[r2SCAN meta-GGA] GeVO2 in No. 166: chroma C* = 7, lightness L* = 82.6, redness a* = -1, yellowness b* = 7, least plasma energy over polarisations = 0.70 eV, ratio of the second-greatest to the greatest of the three principal plasma energies = 0.98